With r²SCAN, we obtain for Zn2SnGeN4 (Pmn21) a switching barrier upper bound of 249 meV/atom, a polar well depth upper bound of 249 meV/atom and a non-polar reference's energy above the crystal of 249 meV/atom.